{"formula": "SrTa4O11", "sg": "P6322", "case": "neutral O vacancy, site 4f at 1/3 2/3 0.03, O-rich", "xc": "DFT (r2SCAN)", "unrelaxed defect formation energy [eV]": 5.98, "change in total magnetic moment [Bohr magnetons]": 0.0}
{"formula": "Mg2Ir3Sn", "sg": "R-3m, #166", "xc": "DFT (r2SCAN)", "Drude plasma frequency [eV]": 2.96, "rms electron group velocity at EF [×10⁵ m/s]": 3.15, "λ × ρ0 [×10⁻¹⁶ Ω m²]": 19.2, "lowest free-carrier plasma energy [eV]": 2.63, "maximum Drude plasma frequency [eV]": 3.53, "ρλ product along the best axis [×10⁻¹⁶ Ω m²]": 15.4}
{"formula": "Li2NbO3", "sg": "C2/m, #12", "xc": "r²SCAN+SOC", "remark": "The undoped crystal's own electrons and holes change the coefficient by 10 μV/K or more up to 10¹⁸ per cm³ at 600 K and up to 10¹⁹ at 900 K, and the second set's often at heavier doping and lower temperature too. Those values hang on the gap, and on giving electrons and holes the same relaxation time. r2SCAN usually makes a gap too narrow. HSE06 gives these bands a gap of 1.64 eV", "intrinsic carrier conc. (T = 600 K) [cm^-3]": 2.5e+17, "intrinsic carrier conc. (T = 900 K) [cm^-3]": 6.1e+18}
{"formula": "Ca2Rh2Cd", "sg": "Immm, #71", "xc": "DFT (r2SCAN)", "nearest-neighbour spacing d(Rh–Rh) [Å]": 2.55, "dNN(Rh–Cd) [Å]": 2.72, "dNN(Ca–Rh) [Å]": 2.99}
{"formula": "Sr3Sn4Bi", "sg": "I4/mcm, #140", "xc": "DFT (r2SCAN)", "unscreened Drude plasma energy [eV]": 2.17, "lowest principal unscreened plasma frequency [eV]": 1.95, "energy of the lowest plasmon mode [eV]": 11.90, "−ε′/ε″ (633 nm)": 0.11, "solar absorptance αs (opaque) [%]": 47, "visible transmittance T_vis at a film thickness of 10 nm [%]": 26}
{"formula": "Au2SiBi", "sg": "R-3m, #166", "xc": "DFT (r2SCAN)", "resistivity–mean free path product along the worst axis [×10⁻¹⁶ Ω m²]": 9.96}
{"formula": "BaMg(CO3)2", "sg": "R-3m", "xc": "DFT (r2SCAN)", "O quadrupolar coupling constant CQ (absolute value) [MHz]": 7.53, "highest nuclear quadrupole resonance frequency of oxygen [MHz]": 1.99}
{"formula": "(102)-oriented CdZnSe2 surface", "sg": "I-42d, #122", "case": "outermost layer Se, subsurface Cd2Zn2Se2, from the bulk band edges", "xc": "r²SCAN+rVV10", "CBM depth below vacuum [eV]": 4.62}